Computed values

formula  symmetry  theory  result
zircon-type ScVO4  I41/amd  DFT (r2SCAN)  volume of the conventional unit cell (24 atoms) 283.4 Å³
Ag₄CrSnO₆  P6₃22  PBE+U  volume of the conventional unit cell (Z = 2) 342.5 Å³
V₅As₄  I4/m  DFT (r2SCAN)  volume of the conventional unit cell 279.2 Å³; number of formula units Z 2
Hf₂Zr₂Os₂PdPtSb₄  C2  DFT (r2SCAN)  volume of the conventional unit cell 509.3 Å³; number of atoms in the cell 24